BiVN2Br2 (space group Amm2) by PBE+D3(BJ) -> unit cell volume (Z = 2) 208.5 Å³
LiCsS (space group P4/nmm, tetragonal) by DFT-PBE -> volume of the conventional unit cell 162.1 Å³, number of formula units Z 2
Bi3Mn6SeS2 (space group C2/m, monoclinic) by hybrid DFT (HSE06) -> unit cell volume (24 atoms) 528.7 Å³
In2RhPd (space group Fm-3m, cubic) by PET-OMAD-S (machine-learned potential) -> volume of the conventional unit cell (16 atoms) 266.2 Å³
W4Mo3 (space group R3m) by DFT (r2SCAN) -> cell volume V (hexagonal axes) 331.6 Å³, number of formula units Z 3
In2ZnGeN4 (space group Pm, monoclinic) by DFT (r2SCAN) -> unit cell volume 108.6 Å³, number of formula units Z 1
AlInCu2O4 (space group Imm2, orthorhombic) by DFT-PBEsol -> unit-cell volume 376.9 Å³, number of formula units Z 4, volume per atom 11.78 Å³
L21 AlNi2Cr by DFT (r2SCAN) -> unit cell volume (Z = 4) 192.8 Å³
Ti3HfO8 (space group C222, orthorhombic) by MACE-MPA-0 (machine-learned potential) -> volume of the conventional unit cell 297.5 Å³, number of formula units Z 2, volume per atom 12.40 Å³
WMoO3 (space group R3c, rhombohedral) by DFT-PBEsol -> unit-cell volume (hexagonal axes) 311.6 Å³, number of atoms in the cell 30, volume per atom 10.39 Å³
BiGa2Sb (space group I-42d, tetragonal) by HSE06+D3 -> cell volume V 463.4 Å³, number of formula units Z 4
Y3Sn (space group Pm-3m) by DFT (r2SCAN) -> cell volume (Z = 1) 115.1 Å³, volume per atom 28.77 Å³
InRhIrZr (space group I-4m2, tetragonal) by DFT (LDA) -> unit-cell volume (8 atoms) 131.1 Å³
Ge2SSe (space group Pmc21, orthorhombic) by optB88-vdW -> unit cell volume (8 atoms) 191.7 Å³, volume per atom 23.96 Å³
LuAlO3 (space group R3c) by r2SCAN+rVV10 -> unit-cell volume (hexagonal axes, Z = 6) 296.7 Å³, volume per atom 9.890 Å³
SnPb2S2Te (space group P-3m1, trigonal) by r2SCAN-L -> unit cell volume 171.5 Å³, number of formula units Z 1, volume per atom 28.58 Å³
Sn3GeO8 (space group Cmmm, orthorhombic) by PET-OMAD-S (machine-learned potential) -> unit cell volume 275.0 Å³, number of formula units Z 2
Ti4Sc2O11 (space group C2/m, monoclinic) by MACE-MPA-0 (machine-learned potential) -> volume of the conventional unit cell 413.3 Å³, number of atoms in the cell 34, volume per atom 12.15 Å³
ZrO2 (space group Pbca, orthorhombic) by PET-OMat-S (machine-learned potential) -> unit cell volume 326.2 Å³, number of formula units Z 8
GaCuGeS4 (space group I-4, tetragonal) by DFT (r2SCAN) -> volume of the conventional unit cell (14 atoms) 280.8 Å³, volume per atom 20.06 Å³
PH2Cl (space group Pnma, orthorhombic) by r2SCAN+rVV10 -> unit-cell volume 264.8 Å³, number of formula units Z 4, volume per atom 16.55 Å³
Ga3Cu2InO6 (space group C2/m, monoclinic) by MACE-MPA-0 (machine-learned potential) -> volume of the conventional unit cell 291.2 Å³, number of formula units Z 2
NbCr2InTl2Se8 (space group C2/m, monoclinic) by DFT (r2SCAN) -> unit-cell volume 770.3 Å³, number of formula units Z 2
Mg7S5Se2 (space group R-3m) by PET-OMat-S (machine-learned potential) -> volume of the conventional unit cell (hexagonal axes) 784.8 Å³, number of atoms in the cell 42